Computed values

1. WMoO6 (No. 38): r2SCAN meta-GGA elastic shear modulus 60 GPa, Young's modulus (Y) 155 GPa